Compound, Space group, Functional, Result
potassium dichloroiodate, P6₃/mmc, r2SCAN+D3(BJ)-ATM, unit-cell volume 323.2 Å³; number of atoms in the cell 8
AsSbSeTe₂, Imm2, PBE, volume of the conventional unit cell 583.3 Å³; number of atoms in the cell 20; volume per atom 29.16 Å³
GdMgZn, P-62m, PBE, unit cell volume (Z = 3) 210.2 Å³
K2TeI6, Fm-3m, PET-MAD-S 1.6 (machine-learned potential), unit cell volume 1574 Å³; number of atoms in the cell 36
Bi₃SbO₂Se₄, Cm, r2SCAN, unit cell volume 502.2 Å³; number of formula units Z 2
delta-GaSe, P63mc, r2SCAN+rVV10, cell volume 392.8 Å³; number of atoms in the cell 16
Ga₆NP₂As₃, P3m1, optPBE-vdW, conventional cell volume 251.9 Å³; number of atoms in the cell 12
ThAgPO, C2/m, r2SCAN, volume of the conventional unit cell 871.2 Å³; number of formula units Z 12
ZrTaAlC, P3m1, PBE, unit-cell volume (Z = 4) 252.6 Å³; volume per atom 15.79 Å³
layered perovskite strontium pyroniobate, Cmc2₁, r2SCAN, unit-cell volume 610.7 Å³; number of atoms in the cell 44
HgGa₄As₄S, R3m, PET-OMat-S (machine-learned potential), "cell volume V (hexagonal axes, 30 atoms) 731.1 Å³"
Hf₂TaNb₅S₁₂, P1, PET-MAD-S 1.6 (machine-learned potential), unit cell volume 422.1 Å³; number of formula units Z 1; volume per atom 21.10 Å³